Fe1 Nb14 Pt1 [P4/mmm, no. 123] by r²SCAN => energy above the ground-state hull 29 meV/atom, E$_{coh}$ per atom 6.38 eV atom⁻¹, DOS at the Fermi level 0.74 per eV per atom, unrenormalized Sommerfeld coefficient γ$_{0}$ 28.0 mJ/(mol K²), ρ 9.28 g/cm3, formation enthalpy with spin-orbit coupling -0.102 eV atom⁻¹
Al1 Ge2 Pd8 [C2/m, no. 12] by r²SCAN => energy above the ground-state hull 37 meV/atom, E$_{coh}$ per atom 4.52 eV atom⁻¹, DOS at the Fermi level 0.41 per eV per atom, unrenormalized Sommerfeld coefficient γ$_{0}$ 10.7 mJ/(mol K²), ρ 10.32 g/cm3
Rh4 Sb1 Sn1 [Cmcm, no. 63] by r²SCAN => energy above the ground-state hull 36 meV/atom, E$_{coh}$ per atom 4.94 eV atom⁻¹, DOS at the Fermi level 0.70 per eV per atom, unrenormalized Sommerfeld coefficient γ$_{0}$ 9.96 mJ/(mol K²), ρ 11.33 g/cm3, formation enthalpy with spin-orbit coupling -0.336 eV atom⁻¹
CrNi6Zn3 [P21/m] by r²SCAN => energy above the ground-state hull 34 meV/atom, E$_{coh}$ per atom 3.70 eV atom⁻¹, DOS at the Fermi level 0.78 per eV per atom, unrenormalized Sommerfeld coefficient γ$_{0}$ 18.5 mJ/(mol K²), ρ 8.77 g/cm3
Li2BaSiSe4 [I-42m] by r²SCAN+rVV10 => vibrational entropy at 50 K 35.2 J/(mol K), vibrational entropy at 100 K 97.6 J/(mol K), vibrational entropy at 200 K 196.8 J/(mol K), vibrational entropy at 298 K 266.4 J/(mol K), vibrational entropy at 600 K 398.4 J/(mol K), vibrational entropy at 1000 K 499.2 J/(mol K)
Sb2 Sc6 Se3 Sn1 [C2/m, no. 12] by r²SCAN => energy above the ground-state hull 46 meV/atom, E$_{coh}$ per atom 4.73 eV atom⁻¹, DOS at the Fermi level 0.36 per eV per atom, unrenormalized Sommerfeld coefficient γ$_{0}$ 10.3 mJ/(mol K²), ρ 5.24 g/cm3, formation enthalpy with spin-orbit coupling -1.384 eV atom⁻¹
Cr3 N4 V4 W1 [Amm2, no. 38] by PBEsol+DMFT => Sommerfeld coefficient γ 15.70 mJ/(mol K²)
PrZn2 [Imma] by r²SCAN => vibrational entropy at 50 K 19.2 J/(mol K), vibrational entropy at 100 K 52.8 J/(mol K), vibrational entropy at 200 K 98.4 J/(mol K), vibrational entropy at 298 K 127.2 J/(mol K), vibrational entropy at 600 K 178.8 J/(mol K), vibrational entropy at 1000 K 216.9 J/(mol K)
LaPtAuSn2 [P21/m] by r²SCAN => energy above the ground-state hull 0.0 meV/atom, E$_{coh}$ per atom 4.78 eV atom⁻¹, DOS at the Fermi level 0.34 per eV per atom, unrenormalized Sommerfeld coefficient γ$_{0}$ 4.05 mJ/(mol K²), ρ 10.89 g/cm3, formation enthalpy with spin-orbit coupling -0.867 eV atom⁻¹
Al1 Ni2 Ta1 [Fm-3m, no. 225] by r²SCAN => isobaric heat capacity at 300 K 96.4 J/(mol K), gravimetric heat capacity (T = 300 K) 0.296 kJ/(kg K), electronic heat capacity 1.6 J/(mol K)
K3 Mn1 Np2 Te6 [C2/m, no. 12] by r²SCAN+rVV10 => E$_{coh}$ per atom 3.78 eV atom⁻¹, DOS at the Fermi level 0.23 per eV per atom, unrenormalized Sommerfeld coefficient γ$_{0}$ 6.5 mJ/(mol K²), ρ 5.62 g/cm3, formation enthalpy with spin-orbit coupling -1.167 eV atom⁻¹
YAu2Zn3 [P6/mmm], element: Zn by r²SCAN, harmonic, at constant volume => harmonic vibrational heat capacity at 298 K calculated with r2SCAN 145.2 J/(mol K)